Task: estimate the DFT (r2SCAN) result for rhombohedral Li₃AgF₆ (R3̄).
Answer: total magnetic moment 0.00 μB/formula unit

Task: estimate the DFT (r2SCAN) result for monoclinic CsZn₂InTe₄ (P2).
Answer: total magnetic moment 0.00 μB/formula unit